DFT results

Calculations on RbInAl2I8 (space group P-3) with r2SCAN+rVV10 yield a shortest Al–I bond length of 2.54 Å, a shortest In–I bond length of 3.41 Å and a shortest Rb–I bond length of 4.24 Å.

Calculations on Co2FeSnO6 (space group R3) with r2SCAN+U yield a shortest Co–O bond length of 1.94 Å, a shortest Fe–O bond length of 1.98 Å and a shortest Sn–O bond length of 2.02 Å.